Simulation summary

Compound  Symmetry  Method  Result
Pd3NiTi2HfAs4  Pm, #6  r2SCAN  energy above hull 41 meV/atom; cohesive energy 4.77 eV/atom; states at Fermi level 0.21 per eV per atom; unenhanced Sommerfeld coefficient 5.4 mJ/(mol K²); density 8.64 g/cm³; formation energy with spin-orbit coupling -0.754 eV/atom
CoMn8  I4/mmm, #139  r2SCAN  energy above hull 34 meV/atom; cohesive energy 3.44 eV/atom; states at Fermi level 0.73 per eV per atom; unenhanced Sommerfeld coefficient 15.48 mJ/(mol K²); density 6.54 g/cm³
Y3ZnTe  C2/m  r2SCAN+rVV10  energy above hull 51 meV/atom; cohesive energy 4.20 eV/atom; states at Fermi level 0.54 per eV per atom; unenhanced Sommerfeld coefficient 6.35 mJ/(mol K²); density 5.66 g/cm³; formation energy with spin-orbit coupling -0.755 eV/atom
Co2LaGe2  I4/mmm, #139  r2SCAN+DMFT at 600 K with a fixed double counting  magnetic ions' share of the states at the poorer edge of the gap by DMFT, taken as 0 if there is no gap or a wide band sets it 0.00 %; electronic heat capacity coefficient by DMFT 26.40 mJ/(mol K²)